| compound | space group | method | remark | bulk over shear modulus | longitudinal sound speed [km/s] | transverse sound speed [km/s] | mean sound speed [km/s] | Debye temperature [K] | minimum lattice thermal conductivity [W/(m K)] |
|---|---|---|---|---|---|---|---|---|---|
| tetragonal PdIr$_{9}$W$_{2}$ | P4/mmm, No. 123 | r²SCAN | metallic, and in good metals electrons carry most of the heat | 1.69 | 5.45 | 3.13 | 3.48 | 425 | 1.1 |
| tetragonal Pd$_{2}$Ta$_{5}$ | I4/mmm, No. 139 | r²SCAN | metallic, and in good metals electrons carry most of the heat | 2.85 | 4.45 | 2.18 | 2.45 | 283 | 0.74 |
| monoclinic RhNiSr$_{6}$ | C2/m, No. 12 | r2SCAN+rVV10 | metallic, and in good metals electrons carry most of the heat | 1.54 | 3.03 | 1.79 | 1.98 | 172 | 0.31 |
| monoclinic ordered ZnGe$_{0.5}$Si$_{0.5}$N$_{2}$ | P2$_{1}$, No. 4 | r²SCAN | - | 1.74 | 7.98 | 4.55 | 5.06 | 681 | 1.9 |
| rhombohedral Mg$_{17}$Ca$_{2}$ | R$\bar{3}$m, No. 166 | r²SCAN | metallic, and in good metals electrons carry most of the heat | 1.45 | 6.26 | 3.76 | 4.16 | 423 | 0.90 |
| La3Mg2Pt3In | Amm2 | r²SCAN | metallic, and in good metals electrons carry most of the heat | 2.81 | 3.63 | 1.78 | 2.00 | 208 | 0.49 |
| monoclinic C$_{7}$H$_{6}$ClN$_{5}$Zn | Cc, No. 9 | r2SCAN+rVV10 | - | 3.10 | 3.65 | 1.73 | 1.95 | 257 | 0.78 |
| orthorhombic V$_{2}$Nb$_{2}$TiB$_{6}$ | Cmmm, No. 65 | r²SCAN | metallic, and in good metals electrons carry most of the heat | 1.20 | 9.64 | 6.06 | 6.67 | 928 | 2.6 |
| (NH4)2PdCl6 | P21/c | r2SCAN+rVV10 | - | 1.90 | 3.62 | 2.01 | 2.24 | 280 | 0.75 |
| orthorhombic Zn$_{2}$Ag$_{10}$La | Fmmm, No. 69 | r²SCAN | metallic, and in good metals electrons carry most of the heat | 3.80 | 3.67 | 1.62 | 1.83 | 206 | 0.55 |
| cubic Mo$_{15}$Ta | Pm$\bar{3}$m, No. 221 | r²SCAN | metallic, and in good metals electrons carry most of the heat | 2.18 | 6.37 | 3.40 | 3.80 | 451 | 1.2 |
| orthorhombic AlLi$_{3}$As$_{2}$ | Ibam, No. 72 | r²SCAN | - | 1.95 | 4.43 | 2.44 | 2.72 | 310 | 0.76 |
| CuAlGeS4 | I-4 | r²SCAN | - | 1.68 | 5.20 | 3.00 | 3.33 | 362 | 0.83 |
| monoclinic Mg$_{2}$La$_{2}$Sb$_{3}$ | C2/m, No. 12 | r2SCAN+rVV10 | metallic, and in good metals electrons carry most of the heat | 1.91 | 3.99 | 2.22 | 2.47 | 238 | 0.49 |
| monoclinic RhCoF$_{6}$ | C2, No. 5 | r2SCAN+U | - | 1.90 | 4.94 | 2.75 | 3.06 | 400 | 1.1 |
| monoclinic Ga$_{2}$IrMg$_{8}$ | C2/m, No. 12 | r²SCAN | metallic, and in good metals electrons carry most of the heat | 1.71 | 4.81 | 2.76 | 3.06 | 340 | 0.80 |
| orthorhombic ordered Hf$_{1.5}$Zr$_{1.5}$In | Pmmm, No. 47 | r²SCAN | metallic, and in good metals electrons carry most of the heat | 1.74 | 4.33 | 2.47 | 2.75 | 292 | 0.66 |
| TaMoB | Cmcm | r²SCAN | metallic, and in good metals electrons carry most of the heat | 1.61 | 6.48 | 3.77 | 4.19 | 533 | 1.4 |
| hexagonal AlCuHf | P$\bar{6}$2m, No. 189 | r²SCAN | metallic, and in good metals electrons carry most of the heat | 1.61 | 5.29 | 3.08 | 3.42 | 403 | 1.0 |
| monoclinic AlInAuCa | C2/m, No. 12 | r²SCAN | metallic, and in good metals electrons carry most of the heat | 1.71 | 4.16 | 2.39 | 2.65 | 283 | 0.64 |
| tetragonal PtRu$_{2}$Zr$_{3}$ | P4/mmm, No. 123 | r²SCAN | metallic, and in good metals electrons carry most of the heat | 3.27 | 5.00 | 2.33 | 2.63 | 300 | 0.79 |
| orthorhombic ZnPdMg | Cmcm, No. 63 | r²SCAN | metallic, and in good metals electrons carry most of the heat | 2.45 | 4.67 | 2.40 | 2.69 | 323 | 0.86 |
| TiCu5Sn2 | P4/mmm | r²SCAN | metallic, and in good metals electrons carry most of the heat | 3.16 | 4.63 | 2.18 | 2.46 | 299 | 0.84 |
| monoclinic CuAs$_{2}$Te | C2/m, No. 12 | r²SCAN | metallic, and in good metals electrons carry most of the heat | 1.88 | 4.06 | 2.26 | 2.52 | 273 | 0.63 |
| tetragonal Bi$_{2}$SnBa$_{7}$O$_{2}$ | I4/mmm, No. 139 | r2SCAN+rVV10 | - | 1.64 | 3.38 | 1.96 | 2.18 | 199 | 0.38 |
| monoclinic Zn$_{3}$Pd$_{4}$Sc$_{2}$ | C2/m, No. 12 | r²SCAN | metallic, and in good metals electrons carry most of the heat | 3.26 | 4.68 | 2.18 | 2.46 | 294 | 0.81 |
| Y5Ru2In | I4/mcm | r²SCAN | metallic, and in good metals electrons carry most of the heat | 2.54 | 3.86 | 1.96 | 2.20 | 222 | 0.50 |
| orthorhombic PtPd$_{4}$Mg | Cmmm, No. 65 | r²SCAN | metallic, and in good metals electrons carry most of the heat | 2.99 | 4.56 | 2.20 | 2.47 | 298 | 0.82 |
| monoclinic ScCoSr$_{2}$O$_{5}$ | P2$_{1}$, No. 4 | r2SCAN+U | - | 1.83 | 5.27 | 2.97 | 3.30 | 414 | 1.1 |
| Ba3Ge6O12N2 | P-3 | r²SCAN | - | 2.19 | 4.58 | 2.44 | 2.73 | 328 | 0.86 |
| monoclinic Pd$_{3}$CaF$_{9}$ | Cc, No. 9 | r²SCAN | - | 2.69 | 3.63 | 1.81 | 2.03 | 249 | 0.68 |
| Zr6WGa2 | P-62m | r²SCAN | metallic, and in good metals electrons carry most of the heat | 2.72 | 4.65 | 2.31 | 2.59 | 280 | 0.68 |